Calculated properties

Q: What does r2SCAN+U give for Sr3YCoO6 (R-3c) (at T = 600 K)?
A: The lattice thermal conductivity (a) is 3.2 W/(m K), the lattice thermal conductivity (b) is 3.2 W/(m K) and the lattice thermal conductivity (c) is 4.9 W/(m K).

Task: estimate the r2SCAN result for lithium metaborate dihydrate (LiB(OH)4) (Pbca) (at T = 300 K).
Answer: lattice thermal conductivity 2.9 W/(m K), isotopically pure lattice thermal conductivity 3.0 W/(m K), lattice thermal conductivity in 100 nm grains 2.4 W/(m K), lattice thermal diffusivity 1.2 mm²/s and isochoric heat capacity 2.48 MJ/(m³ K)

Task: estimate the r2SCAN result for Sc4OsCl4 (C2/c) (at T = 300 K).
Answer: lattice thermal conductivity 2.8 W/(m K), isotopically pure lattice thermal conductivity 2.8 W/(m K), lattice thermal conductivity in 100 nm grains 2.1 W/(m K), lattice thermal diffusivity 1.6 mm²/s, isochoric heat capacity 1.76 MJ/(m³ K) and heat capacity weighted anharmonic linewidth percent of frequency 1.9

Q: What does r2SCAN give for CaMg2N2 (P-3m1) (at 600 K)?
A: The lattice thermal conductivity (a) is 7.8 W/(m K), the lattice thermal conductivity (b) is 7.8 W/(m K) and the lattice thermal conductivity (c) is 6.2 W/(m K).